Computed values

Compound & Space group & Theory & Remark & Total magnetic moment per formula unit [μB] \\
\hline
W3CrB3 & Cmcm & r2SCAN meta-GGA & - & 0.00 \\
Al2 Mn1 O5 & Cmcm & r2SCAN meta-GGA & - & 0.00 \\
Fe1 Rh1 Ti2 & Fm$\bar{3}$m & DFT-LDA & - & 0.00 \\
Y3HgTe2 & Immm & r²SCAN+rVV10 & - & 0.00 \\
K2HgO2 & I4/mmm & r²SCAN+rVV10 & - & 0.00 \\
Cu2 F1 O2 Rh1 & C2/m & r2SCAN meta-GGA & the magnetic order is undecided & 0.13 \\
Cd2 Hg1 Se5 Zn2 & I$\bar{4}$m2 & r2SCAN meta-GGA & - & 0.00 \\
Co2TeSeBr2 & Pmm2 & r²SCAN+rVV10 & - & 0.00 \\
Be2 Co1 Ge1 Ti1 & I4/mmm & r2SCAN meta-GGA & - & 0.00 \\
CoS (cobaltous sulfide) & P6$_{3}$/m & r2SCAN meta-GGA & - & 0.00 \\
Ba2Pd2In & Fdd2 & r2SCAN meta-GGA & - & 0.00 \\
Co3 Ni1 & P6$_{3}$/mmc & r2SCAN meta-GGA & - & 6.06 \\
Co1 Fe2 & Fd$\bar{3}$m & HSE06 hybrid DFT & another spin order may be lower & 7.68 \\
Fe3 O15 Sr5 W2 & I4/m & r²SCAN+U & - & 9.0 \\
Ac2ZnO2 & I4/mmm & r2SCAN meta-GGA & - & 0.00 \\
Cu4 Th1 Y2 & P$\bar{1}$ & r2SCAN meta-GGA & - & 0.00 \\
La1 Mo1 Sr1 & I4/mmm & r2SCAN meta-GGA & the magnetic order is undecided & 0.20 \\
β-FeSe & P4/nmm & BLYP & it relaxed far from the starting structure; in its own antiferromagnetic order & 0.00 \\
Ge3 Mo1 Sr3 V2 & Pmma & r2SCAN meta-GGA & the magnetic order is undecided & 0.50 \\
As3 La1 Zn3 & P6$_{3}$/mmc & r2SCAN meta-GGA & - & 0.00 \\
Co5 Cu1 & Cm & rSCAN & another spin order may be lower & 8.88 \\
Li3Pt4Al & P-6m2 & r2SCAN meta-GGA & - & 0.00 \\
full-Heusler Ru$_{2}$VGe & - & r²SCAN0 & in its own antiferromagnetic order & 0.00 \\
Cs5 F11 Mn2 Tl2 & Amm2 & r²SCAN+U & - & 0.00 \\
Co1 Ni1 Si1 & F$\bar{4}$3m & DFT (PBEsol) & another spin order may be lower & 1.14 \\
Ni3 O4 Sr1 & R$\bar{3}$c & r2SCAN meta-GGA & - & 0.01 \\
zincblende copper monobromide & - & r²SCAN+D3 & - & 0.00 \\
I2 O2 Sb1 Y1 & Cm & optB86b-vdW & - & 0.00 \\
Y$_{3}$Fe$_{5}$O$_{12}$ (yttrium iron garnet) & Ia$\bar{3}$d & rVV10 & - & 5.0 \\
TeO$_{2}$ (tellurium(IV) oxide) & P2$_{1}$/c & r2SCAN meta-GGA & - & 0.00 \\
CaV2O5 & Pmmn & r2SCAN meta-GGA & - & 0.00 \\
Be3 Cd1 S5 Zn1 & P2$_{1}$ & r²SCAN+rVV10 & - & 0.00 \\